First-principles data

Hf1 Se4 V1 [C2/m] / PBE / magnetic moment: 1.15 μB per formula unit
Ca1 Ga2 Sr2 [P4/mbm] / r²SCAN / magnetic moment: 0.23 μB per formula unit
Gd6 O12 W1 [R-3] / r²SCAN / magnetic moment: 0.00 μB per formula unit
rhombohedral DyOF / r²SCAN (remark: other calculations of this phase find no net moment) / magnetic moment: 5.00 μB per formula unit